Simulation summary

formula	space group	theory	result
LaZnGa6	P4/mmm	r2SCAN meta-GGA	cell volume V 155.5 Å³; number of formula units Z 1
Lu3LaSe4F4	Imm2, orthorhombic	r2SCAN meta-GGA	cell volume V 441.2 Å³; number of atoms in the cell 24; volume per atom 18.38 Å³
CoNa3H6	R-3, rhombohedral	r2SCAN meta-GGA	cell volume V (hexagonal axes, Z = 3) 292.5 Å³
CaBe2Ge2-type Pt2SrAs2	-	SevenNet-l3i5 (machine-learned potential)	cell volume V 205.4 Å³; number of atoms in the cell 10; volume per atom 20.54 Å³
RuSe2	Pa-3	AM05	cell volume V (Z = 4) 206.4 Å³
rock-salt ScSb	Fm-3m	DFT-LDA	cell volume V 189.2 Å³; number of atoms in the cell 8; volume per atom 23.65 Å³
ordered Ag2Sn0.5Ge0.5	P1, triclinic	r2SCAN meta-GGA	cell volume V (6 atoms) 112.1 Å³
Fe6Na5Ge2As4	Cm, monoclinic	r2SCAN meta-GGA	cell volume V (Z = 2) 672.5 Å³; volume per atom 19.78 Å³
CoPt	Pmma	MACE-MPA-0 (machine-learned potential)	cell volume V (Z = 2) 53.89 Å³
ordered Ga0.5Al0.5P	P-4m2, tetragonal	DFT (PBEsol)	cell volume V 81.18 Å³; number of atoms in the cell 4
Mg2SnK2Te4	C2/m, monoclinic	HSE06 hybrid DFT	cell volume V (18 atoms) 631.9 Å³
TiAmNaO4	P21/m, monoclinic	r2SCAN meta-GGA	cell volume V 359.0 Å³; number of atoms in the cell 28; volume per atom 12.82 Å³
BaZn(CO3)2	R-3	r²SCAN+rVV10	cell volume V (hexagonal axes, 30 atoms) 365.1 Å³
Sc4As2PSe	P4/mmm, tetragonal	HISS	cell volume V 158.3 Å³; number of formula units Z 1
GaInN2	P3m1, trigonal	GFN1-xTB (tight binding)	cell volume V 59.91 Å³; number of formula units Z 1
Sn2InAgSe2S4	I41/amd, tetragonal	r2SCAN meta-GGA	cell volume V 1974 Å³; number of formula units Z 8; volume per atom 24.67 Å³
BiLa2F2Cl	P4mm, tetragonal	r2SCAN meta-GGA	cell volume V (Z = 1) 136.6 Å³; volume per atom 22.76 Å³
TiSi	Fm-3m, cubic	MACE-MPA-0 (machine-learned potential)	cell volume V (Z = 4) 128.8 Å³; volume per atom 16.10 Å³
NbCu	P-6m2	SevenNet-0 (machine-learned potential)	cell volume V (2 atoms) 31.56 Å³
Cu2Sn3Pb	Pn-3m	DFT (PBEsol)	cell volume V 269.3 Å³; number of atoms in the cell 12; volume per atom 22.44 Å³
Zr4Al3C6	R3m	r2SCAN meta-GGA	cell volume V (hexagonal axes) 482.8 Å³; number of formula units Z 3; volume per atom 12.38 Å³
AlIn5P5Sb	Pmm2, orthorhombic	MACE-MPA-0 (machine-learned potential)	cell volume V 322.7 Å³; number of atoms in the cell 12
Ta2RuAl3	R-3m	r2SCAN meta-GGA	cell volume V (hexagonal axes) 275.2 Å³; number of atoms in the cell 18; volume per atom 15.29 Å³
InAuCu6	P-6m2, hexagonal	r2SCAN meta-GGA	cell volume V 107.2 Å³; number of atoms in the cell 8